Computed values

crystal, symmetry, case, theory, remark, result
β-B4NiO7, -, 300 K, r²SCAN+U, -, lattice thermal conductivity 36 W/(m K); isotopically pure lattice thermal conductivity 37 W/(m K); lattice thermal conductivity in 100 nm grains 16 W/(m K); lattice thermal diffusivity 13 mm²/s; isochoric heat capacity 2.76 MJ/(m³ K); heat capacity weighted anharmonic linewidth percent of frequency 0.58
CoGa/a-HfO2, -, -, r²SCAN with HSE06 band edges, a learned potential made the glass; doubtful, hole barrier 3.986 eV
LiTb5Sn3, P63/mcm, -, r2SCAN, -, states at the Fermi level per eV per atom of its element (Tb 5d) 0.82; states at the Fermi level per eV per atom of its element (Sn 5s) 0.010; states at the Fermi level per eV per atom of its element (Sn 5p) 0.16
NbSe2, P63mc, -, OFR2, -, density of states within about 0.4 eV of the Fermi level 0.545 states/eV per atom